First-principles data

crystal & space group & case & theory & remark & result \\
\hline
Ca$_{3}$Sb$_{2}$S$_{4}$Te$_{2}$ & R$\bar{3}$m & - & r²SCAN+rVV10 & - & lowest optical phonon at the zone centre (negative if imaginary) 25.01 cm⁻¹ \\
Fr$_{4}$RbP$_{4}$ & Cm & - & r²SCAN+rVV10 & - & electron effective mass 0.77 electron masses \\
CdSe(110) (F$\bar{4}$3m)/AgGaSe$_{2}$(101) (I$\bar{4}$2d) junction & - & - & r²SCAN+rVV10 & - & work of separation 0.377 J/m²; shortest distance across 2.53 Å; interface dipole 0.217 eV \\
TlAg$_{8}$Mg$_{16}$Ga$_{7}$S$_{32}$ & P$\bar{4}$2m & - & r²SCANh & - & magnetic moment 0.00 μB per atom \\
Ag$_{4}$Zn$_{2}$SnSiO$_{8}$ & P1 & -2.4% isotropic strain within the (100) plane & MACE-MPA-0 (machine-learned potential) & - & energy relative to the unstrained cell 4.779 meV/atom; mean in-plane stress, positive in tension -2.175 GPa \\
CoSiF$_{6}$ & R$\bar{3}$ & T/K = 300 & r²SCAN+U & - & cubic forces at classical thermal displacements percent of harmonic 15; four phonon percent of heat carrying phonons scattering 15; tunnelling percent of conductivity 4 \\
Ni8Pt2Zn & C2/m & - & DFT (r2SCAN) & - & nearest neighbours (Ni–Ni) 2.44 Å; nearest neighbours (Ni–Zn) 2.48 Å; nearest neighbours (Ni–Pt) 2.50 Å \\
RbAs$_{2}$F$_{7}$ & P1 & - & DFT (r2SCAN) & - & volume 18.1 Å³ per atom \\
K$_{2}$Rb$_{2}$SeTe & R3m & - & DFT (PBEsol) & - & volume 43.2 Å³ per atom \\
HfNbAl & Imma & - & DFT (r2SCAN) & - & electrons per atom (filled shells, Hf 5d) 2.8; band centre from the Fermi level (filled shells, Hf 5d) -1.57 eV; electrons per atom (filled shells, Nb 4d) 4.4; band centre from the Fermi level (filled shells, Nb 4d) -1.82 eV; electrons per atom (filled shells, Al 3p) 2.3; band centre from the Fermi level (filled shells, Al 3p) -2.70 eV \\
CaSnIrO$_{6}$ & P$\bar{3}$1c & - & DFT (r2SCAN) & - & electron density of states mass 3.4 m_e; effective density of conduction states at 300 K 1.5e+20 per cm³; distance to the next conduction band of its spin 0.00 eV; hole mass 3.3 m_e; hole density of states mass 4.6 m_e; effective density of valence states at 300 K 2.5e+20 per cm³ \\
D022 TiAl$_{3}$ & I4/mmm & (1 0 1)-oriented surface & DFT (r2SCAN) & - & surface energy 1.88 J/m² \\
SrLaCoMnO6 & Cm & - & r²SCAN+U & - & quadrupole coupling size (La) 19.4 MHz; highest NQR line (La) 4.16 MHz; field gradient Vzz (Co) 14.6 ×10²¹ V/m²; field gradient's asymmetry (Co) 0.03; quadrupole coupling size (Co) 149 MHz; highest NQR line (Co) 31.8 MHz \\
CaCuP & P6$_{3}$/mmc & - & r²SCAN with spin–orbit coupling & The undoped crystal's own electrons and holes change the coefficient by 10 μV/K or more up to 10¹⁹ per cm³ at 300 K, up to 10²⁰ at 600 K and up to 10²⁰ at 900 K, and the second set's often at heavier doping and lower temperature too. Those values hang on the overlap, and on giving electrons and holes the same relaxation time. r2SCAN can close a real gap. HSE06 gives these bands a gap of 0.40 eV & undoped conductivity over relaxation time (a, 300 K) 6.6 ×10¹⁸ per Ω m s; undoped conductivity over relaxation time (a, 600 K) 14 ×10¹⁸ per Ω m s; undoped conductivity over relaxation time (a, 900 K) 23 ×10¹⁸ per Ω m s; undoped conductivity over relaxation time (c, 300 K) 1.9 ×10¹⁸ per Ω m s; undoped conductivity over relaxation time (c, 600 K) 4.0 ×10¹⁸ per Ω m s; undoped conductivity over relaxation time (c, 900 K) 6.7 ×10¹⁸ per Ω m s \\
La$_{2}$Rh$_{4}$GaSn$_{3}$ & C222 & - & DFT (r2SCAN) & - & lattice constant a 6.307 Å; lattice constant b 6.309 Å; lattice constant c 10.63 Å \\
Sr$_{2}$Au$_{3}$ & Cmcm & - & DFT (r2SCAN) & - & reflectance (450 nm) 40 %; reflectance (550 nm) 45 %; reflectance (633 nm) 46 %; reflectance (650 nm) 46 % \\